Cs₂RbI₃ (I4/mmm, tetragonal) | PBE | unit cell volume 696.7 Å³ | number of formula units Z 2